* LiCrVO4 (Imma): r2SCAN+U ΔHf -2.4 eV/atom
* orthorhombic KBaHg4 (Imm2): r2SCAN wavelength of the reflectance dip 520 nm, reflectance at the dip 44 %
* CsBeF3 (Pnma), electrons: HSE06 with spin–orbit coupling maximum PF/τ at 300 K 3.0 ×10¹⁰ W/(m K² s), maximum PF/τ at 600 K 8.8 ×10¹⁰ W/(m K² s), maximum PF/τ at 900 K 16 ×10¹⁰ W/(m K² s)
* ThGe2 (Cmmm): r2SCAN bulk elastic modulus 95 GPa
* Cu2InTeS2 (Cc): r2SCAN density of states at the Fermi energy including spin-orbit interaction 0.49 per eV per atom
* Pnma CaTiO3(001) on F-43m SiGe(110): r2SCAN+rVV10 ideal work of separation (W_sep) 1.79 J/m², closest atomic contact across the interface 1.72 angstrom, dipole-induced potential shift at the interface -1.69 eV
* Hg3MnO2F6 (P-3m1): r2SCAN+U+rVV10 effective mass of electrons in the (001) plane 0.78 m_e, electron m* (∥ c) 1.6 m_e
* rhombohedral Y2ScInS6 (R3), missing Y atom (v_Y), 3a site (0, 0, 0.5), most favorable growth conditions for the defect: r2SCAN with HSE06 band edges (remark: further charges may be stable) formation energy for EF in the middle of the band gap 2.55 eV
* Ba2ZnO3 (C2/c), holes: r2SCAN with spin–orbit coupling (remark: The holes are so heavy that they may hop rather than move in bands, which the calculation assumes) maximum PF/τ at 300 K 12 ×10¹⁰ W/(m K² s), maximum PF/τ at 600 K 15 ×10¹⁰ W/(m K² s), maximum PF/τ at 900 K 15 ×10¹⁰ W/(m K² s)
* stillwellite-type PrGeBO5 (P31): HSE06 high-frequency dielectric constant ε∞ 3.28, optical index n 1.81, refractive index anisotropy (Δn) 0.050, sub-gap reflectivity R 0.083, electronic polarizability volume 9.86 Å³ per formula unit
* CdSiSb2 (I-42d), Pm on Cd's site: r2SCAN+rVV10 with HSE06 band edges (remark: further charges may be stable) E_ZPL (hole capture, initial charge -1) 0.76 eV, relaxation energy for hole capture in charge state -1 0.21 eV, mean energy of the phonons coupled to hole capture by a centre of charge -1 18 meV, lower bound on the HR factor for hole capture at charge -1 11.6, classical barrier ΔEb for non-radiative hole capture in the -1 charge state 0.35 eV, Eem (radiative h⁺ capture, initial charge -1) 0.54 eV
* HfTe4Cl6 (P-1): r2SCAN+rVV10 Pugh's ratio B/G 2.55, longitudinal wave speed cL 2.44 km s⁻¹, shear sound velocity 1.24 km s⁻¹, average elastic wave velocity vm 1.39 km s⁻¹, Debye temp. 132 K, glass limit of κ_lat 0.28 W/(m·K)